DFT results

C8H10Mn3N8O10 in P21/c; r2SCAN+rVV10; stiffness matrix element C<sub>46</sub>: 6.3 GPa
FeSc2TiO6 in P1; r2SCAN+U; stiffness matrix element C<sub>44</sub>: 60.1 GPa; stiffness matrix element C<sub>55</sub>: 75.0 GPa; stiffness matrix element C<sub>66</sub>: 79.0 GPa; stiffness matrix element C<sub>14</sub>: 3.1 GPa; stiffness matrix element C<sub>15</sub>: 0.3 GPa; stiffness matrix element C<sub>16</sub>: 5.9 GPa
Er<sub>2</sub>CdGe<sub>2</sub> in P4/mbm; r²SCAN; stiffness matrix element C<sub>11</sub>: 128 GPa; stiffness matrix element C<sub>12</sub>: 59.3 GPa; stiffness matrix element C<sub>13</sub>: 61.4 GPa; stiffness matrix element C<sub>33</sub>: 143 GPa; stiffness matrix element C<sub>44</sub>: 77.1 GPa; stiffness matrix element C<sub>66</sub>: 61.7 GPa
CoP<sub>4</sub>O<sub>12</sub> in P-1; r2SCAN+U; stiffness matrix element C<sub>24</sub>: 15.9 GPa; stiffness matrix element C<sub>25</sub>: -3.7 GPa; stiffness matrix element C<sub>26</sub>: -4.8 GPa; stiffness matrix element C<sub>34</sub>: -7.6 GPa; stiffness matrix element C<sub>35</sub>: -14.2 GPa; stiffness matrix element C<sub>36</sub>: 5.4 GPa